wurtzite GaAs (P63mc) / r²SCAN+rVV10 / unit cell volume (Z = 2): 90.00 Å³
Hf1 Re4 Yb1 (P-3m1, No. 164) / r2SCAN meta-GGA / unit cell volume: 210.6 Å³ / number of atoms in the cell: 12 / volume per atom: 17.55 Å³
Se6 Sn7 Te1 (C2/m, No. 12) / DFT (PBEsol) / cell volume V (Z = 2): 755.7 Å³ / volume per atom: 26.99 Å³
Hf2TiMo9 (Immm) / r²SCAN+SOC / unit cell volume (24 atoms): 392.9 Å³ / volume per atom: 16.37 Å³
O6 P2 Sr1 (P2_1/c, No. 14) / r2SCAN meta-GGA / unit cell volume: 511.9 Å³ / number of formula units Z: 4
Bi3 Cs1 Se5 (Pnma, No. 62) / DFT (PBE) / unit cell volume (Z = 4): 1234 Å³
YFeSc2O6 (Pc) / r²SCAN+U / volume of the unit cell (80 atoms): 905.6 Å³
Nb2WTa5 (Imm2) / DFT (PBEsol) / unit-cell volume: 277.2 Å³ / number of atoms in the cell: 16
Mg2CdZnO4 (P4/mmm) / SevenNet-l3i5 (machine-learned potential) / conventional cell volume (8 atoms): 88.40 Å³
As1 Ca1 Mg2 N1 (P4/mmm, No. 123) / r²SCAN+D3(BJ) / unit cell volume: 84.16 Å³ / number of formula units Z: 1
Ge2 Li4 O3 S3 (P1, No. 1) / r2SCAN meta-GGA / unit cell volume (12 atoms): 174.5 Å³ / volume per atom: 14.54 Å³
La3 S3 Se1 Te2 Tl3 (Cm, No. 8) / r²SCAN+SOC / unit cell volume: 788.1 Å³ / number of formula units Z: 2
CoAg7 (Fm-3m) / HSE12 (remark: not the ground state) / conventional cell volume: 551.9 Å³ / number of formula units Z: 4 / volume per atom: 17.25 Å³
Hf1 Ni2 S4 (C2/m, No. 12) / r²SCAN+rVV10 / conventional cell volume: 242.2 Å³ / number of formula units Z: 2
Al2 C4 Mo3 Ti3 (P-3m1, No. 164) / SevenNet-l3i5 (machine-learned potential) / cell volume (12 atoms): 153.3 Å³ / volume per atom: 12.77 Å³
celestine (SrSO4) (Pnma, No. 62) / r2SCAN meta-GGA / unit cell volume (24 atoms): 308.2 Å³